| compound | symmetry | theory | remark | result |
|---|---|---|---|---|
| AuInNi₂ | Pm3̄m, #221 | PET-OMat-S (machine-learned potential) | - | volume of the unit cell 236.8 Å³; number of formula units Z 4 |
| Be2PI | P3m1 | PBE+D3(BJ) | - | unit-cell volume (4 atoms) 78.62 Å³; volume per atom 19.65 Å³ |
| HN₃Si₂ | P6₃/m, #176 | r²SCAN+rVV10 | - | cell volume V (Z = 6) 443.2 Å³; volume per atom 12.31 Å³ |
| Cu₄PtZn₂ | I4/mmm, #139 | MACE-MPA-0 (machine-learned potential) | - | unit cell volume 202.5 Å³; number of formula units Z 2 |
| Cs2K3NaP2 | P-6m2 | r2SCAN | - | unit-cell volume 293.9 Å³; number of formula units Z 1 |
| CSiTiW | R3m, #160 | PET-MAD-S 1.6 (machine-learned potential) | - | unit cell volume (hexagonal axes, Z = 3) 154.6 Å³ |
| Cd8SeTe7 | P-42m | Stillinger-Weber (force field) | - | unit cell volume (16 atoms) 530.3 Å³; volume per atom 33.14 Å³ |
| Ba2AlTaO6 | Fm-3m | r2SCAN | - | cell volume (Z = 4) 507.0 Å³ |
| LaLi₃Y₂ | P4/mmm, #123 | BEEF-vdW | - | volume of the conventional unit cell (Z = 1) 159.9 Å³ |
| Ru3Ag2Co7 | P3m1 | PBEsol | - | volume of the unit cell 147.8 Å³; number of atoms in the cell 12 |
| AgCa₂ | P6̄2m, #189 | PBEsol | - | volume of the conventional unit cell (Z = 3) 264.1 Å³ |
| Cu₂SnTe₃ | Imm2, #44 | r2SCAN | - | cell volume (12 atoms) 344.5 Å³; volume per atom 28.71 Å³ |
| Zr4Se7S | Cm | rVV10 | - | unit-cell volume (24 atoms) 625.8 Å³; volume per atom 26.08 Å³ |
| GaNi₃Te₂ | P6₃/mmc, #194 | r2SCAN | - | unit-cell volume 224.5 Å³; number of formula units Z 2 |
| Pd3In4 | C2/m | SevenNet-0 (machine-learned potential) | - | unit cell volume (Z = 2) 295.7 Å³ |
| Cd₂Te₃Zn | Imm2, #44 | r²SCAN+rVV10 | - | volume of the unit cell 387.5 Å³; number of formula units Z 2 |
| C₂N₄O₄Se₃ | C2/c, #15 | HSE06+D3 | - | unit cell volume (52 atoms) 883.3 Å³ |
| Ga₄La₃Rh₄ | Immm, #71 | PET-OMAD-S (machine-learned potential) | doubtful: it relaxed to a cell whose proportions differ from the given one's by over 8% | unit cell volume 439.7 Å³; number of atoms in the cell 22 |
| InGeSbTe4 | I-4m2 | MACE-MPA-0 (machine-learned potential) | - | conventional cell volume 440.9 Å³; number of atoms in the cell 14 |
| ordered In₀.₅Ga₀.₅S | P3m1, #156 | PBE+D3(BJ) | - | unit cell volume (8 atoms) 189.4 Å³; volume per atom 23.68 Å³ |
| PtS₄Se₂V₂ | C2/m, #12 | rVV10 | - | conventional cell volume 344.2 Å³; number of atoms in the cell 18 |
| Rh3Cu2 | R-3m | LDA | - | volume of the conventional unit cell (hexagonal axes) 187.8 Å³; number of atoms in the cell 15 |
| rocksalt CZr | - | RPBE+SOC | - | volume of the conventional unit cell (8 atoms) 106.1 Å³; volume per atom 13.26 Å³ |
| As₃B₂In₄Sb₃ | P3m1, #156 | r2SCAN | - | volume of the unit cell 320.9 Å³; number of formula units Z 1 |
| Bi₂Pd₅Se₂ | C2/m, #12 | r2SCAN | - | unit cell volume 404.8 Å³; number of atoms in the cell 18; volume per atom 22.49 Å³ |
| CaAl2Si2-type As₂BaMg₂ | - | HSE06 | - | volume of the conventional unit cell 135.1 Å³; number of atoms in the cell 5 |
| Br₃CF | Pnma, #62 | r²SCAN+D4 | - | conventional cell volume 525.2 Å³; number of atoms in the cell 20 |
| Ag2PtF6 | P-3m1 | PET-MAD-S 1.6 (machine-learned potential) | - | cell volume V 115.6 Å³; number of formula units Z 1 |
| PtS₄Sn | P2/m, #10 | rVV10 | - | unit cell volume 127.8 Å³; number of formula units Z 1 |
| IrLa₃Mg₃Pd₂ | P6̄2m, #189 | r2SCAN | - | cell volume V (9 atoms) 212.8 Å³ |
| CsPRb₂ | Fm3̄m, #225 | r2SCAN | - | volume of the unit cell (16 atoms) 596.3 Å³ |
| LaV2Si2C | P4/mmm | vdW-DF3-opt1 | - | volume of the unit cell (Z = 1) 91.37 Å³ |